[r2SCAN] ScTi4In5 (P4/mmm): unit cell volume (10 atoms) = 195.7 Å³, volume per atom = 19.57 Å³
[PBE] PtPd₂ (Cmmm): unit cell volume = 184.2 Å³, number of atoms in the cell = 12, volume per atom = 15.35 Å³
[WC] CaPbHgO₂Cl₂ (Cm): unit cell volume = 284.3 Å³, number of formula units Z = 2
[r2SCAN] 9R-ZnS: unit cell volume (hexagonal axes) = 352.4 Å³, number of atoms in the cell = 18, volume per atom = 19.58 Å³
[PET-OMAD-S (machine-learned potential)] tetragonal CaWO₄: unit-cell volume = 307.3 Å³, number of formula units Z = 4, volume per atom = 12.81 Å³
[r2SCAN+rVV10] NiMnS₂ (Pmma): cell volume = 122.2 Å³, number of formula units Z = 2
[PET-OMat-S (machine-learned potential)] AlB2-type CrB2 (P6/mmm): volume of the conventional unit cell = 22.67 Å³, number of atoms in the cell = 3, volume per atom = 7.556 Å³
[HSEsol] BiOBr (P213): volume of the unit cell (Z = 4) = 253.8 Å³, volume per atom = 21.15 Å³
[PBE] Ni₈GeSi₇ (Cm): unit cell volume = 397.1 Å³, number of formula units Z = 2, volume per atom = 12.41 Å³
[r2SCAN] Sr3Cu2O4 (Cmcm): unit cell volume (Z = 8) = 1077 Å³, volume per atom = 14.96 Å³
[MS0] Bi₂LaAlO₆ (P4/mmm): conventional cell volume = 144.2 Å³, number of atoms in the cell = 10
[r2SCAN] HfTaCr2C4 (R-3m) (remark: doubtful): unit cell volume (hexagonal axes, Z = 3) = 251.0 Å³
[r2SCAN+rVV10] Nb₂VSe₆ (P-1): conventional cell volume (Z = 1) = 205.1 Å³
[r2SCAN] LaZr2N2 (Immm): conventional cell volume = 174.2 Å³, number of formula units Z = 2
[PBEsol] Ti₃B₂O (C2/m): cell volume V (Z = 4) = 252.5 Å³, volume per atom = 10.52 Å³
[r2SCAN] Al16GeAs15 (I-43m): unit cell volume = 1470 Å³, number of formula units Z = 2
[r2SCAN] InAu₃O₂ (Pmma): cell volume V (Z = 2) = 231.0 Å³
[r2SCAN] TbMgPb (I4/mmm): volume of the unit cell (12 atoms) = 316.1 Å³
[PET-OMAD-S (machine-learned potential)] SrZnGa₂ (Cmcm): conventional cell volume (Z = 4) = 327.0 Å³
[GFN1-xTB (tight binding)] RhCu₈ (I4/mmm): volume of the conventional unit cell (Z = 2) = 249.6 Å³, volume per atom = 13.87 Å³
[RPBE] Ta₃NbV₂N₆ (P3): cell volume = 133.4 Å³, number of formula units Z = 1
[r2SCAN] YZrN₂ (R-3m): volume of the conventional unit cell (hexagonal axes, Z = 3) = 157.9 Å³, volume per atom = 13.16 Å³
[r2SCAN+rVV10] MnIn₂SeS₃ (P1): cell volume (Z = 1) = 177.0 Å³
[N12] ordered ZnS₀.₅Te₀.₅ (P3m1): cell volume (4 atoms) = 94.23 Å³